We ran r2SCAN+U on LuTiO₃ (space group Pnma) (remark: without scattering by spins) and found that its r2SCAN+U phonon thermal conductivity in the a direction at 300 K from Boltzmann transport theory is 5.06 W/(m·K), its lattice thermal conductivity along the b axis at 300 K (BTE, r2SCAN+U) is 4.09 W/(m·K), its c-axis lattice thermal conductivity at 300 K from the Boltzmann transport equation with r2SCAN+U is 4.32 W/(m·K), its maximum directional κL at 300 K from the r2SCAN+U phonon Boltzmann transport equation is 5.06 W/(m·K) and its orientation-averaged κph at 300 K with all elements monoisotopic (Boltzmann transport, r2SCAN with a Hubbard U correction) is 4.51 W/(m·K).